Computed values

Q: What does r2SCAN with HSE06 band edges give for an iron-for-gallium substitution (Fe_Ga) in hexagonal GaCa6N5 (P63/mcm, hexagonal) (remark: further charges may be stable)?
A: The unpaired electron number in the q = +2 state is 1 and the unpaired electron number in the q = +1 state is 2.

Q: What does r2SCAN with HSE06 band edges give for a vanadium antisite on the gallium site in monoclinic VGaO4 (C2/m, monoclinic)?
A: The unpaired electron number in the q = +2 state is 0.00, the unpaired electron number in the q = +1 state is 1, the unpaired electron number in the q = 0 state is 2 and the unpaired electron number in the q = -1 state is 3.

Q: What does r2SCAN+rVV10 with HSE06 band edges give for a strontium antisite on the rubidium site (Sr_Rb) in monoclinic ThSrRb2S4 (P2/m, monoclinic) (on the 1e position, fractional coordinates 0.5, 0.5, 0) (remark: further charges may be stable)?
A: The unpaired electron number in the q = +1 state is 0.00 and the unpaired electron number in the q = 0 state is 1.

Task: estimate the r2SCAN with HSE06 band edges result for a native lanthanum interstitial (La_i) in orthorhombic TmLaO3 (Pnma, orthorhombic) (remark: further charges may be stable).
Answer: unpaired electron number in the q = +3 state 0.00, unpaired electron number in the q = 0 state 1 and unpaired electron number in the q = -1 state 0.00

Task: estimate the r2SCAN with HSE06 band edges result for a nitrogen-for-oxygen substitution (N_O) in tetragonal InO (I4/mmm, tetragonal) (remark: further charges may be stable).
Answer: unpaired electron number in the q = 0 state 1 and unpaired electron number in the q = -1 state 0.00

Task: estimate the r2SCAN with HSE06 band edges result for Li on Sr's site in BaSr3F8 (Pm-3m).
Answer: unpaired electron number in the q = +1 state 0.00, unpaired electron number in the q = 0 state 1 and unpaired electron number in the q = -1 state 0.00

Task: estimate the r2SCAN with HSE06 band edges result for a native beryllium interstitial (Be_i) in orthorhombic Be2CdSe3 (Fdd2, orthorhombic).
Answer: unpaired electron number in the q = +2 state 0.00, unpaired electron number in the q = +1 state 1, unpaired electron number in the q = 0 state 0.00, unpaired electron number in the q = -1 state 1 and unpaired electron number in the q = -2 state 0.00

Task: estimate the r2SCAN+rVV10 with HSE06 band edges result for Si on P's site in zinc-blende InP (F-43m).
Answer: unpaired electron number in the q = 0 state 1 and unpaired electron number in the q = -1 state 0.00